r²SCAN run on Ga5 Ru1 Zr1 in P4/mmm, No. 123 finished: mean Bader atomic volume of zirconium = 14.9 Å³, mean Bader atomic volume of ruthenium = 18.9 Å³, mean Bader atomic volume of gallium = 16.9 Å³
r²SCAN run on Y4MgRh in F-43m finished: mean Bader atomic volume of yttrium = 23.4 Å³, mean Bader atomic volume of magnesium = 30.2 Å³, mean Bader atomic volume of rhodium = 36.9 Å³